First-principles data

Pb$_{2}$Sb$_{4}$Te$_{2}$Se$_{3}$ (No. 166) by GGA-PBE => density 6.73 g/cm³, energy above competing phases 9 meV/atom, cohesive energy 2.95 eV/atom, states at Fermi level 0.024 per eV per atom
BaSrHg$_{2}$O$_{4}$ (barium strontium mercury oxide) (No. 164) by HSE => calculated least direct gap 4.06 eV
LiAuF6 (P21/c) by r²SCAN => density 5.23 g/cm³, energy above competing phases 7 meV/atom, cohesive energy 2.91 eV/atom
Ti$_{3}$HfCN$_{3}$ (11-20) surface (No. 160), 6.2 Å thick film by r²SCAN => calculated band gap 0.00 eV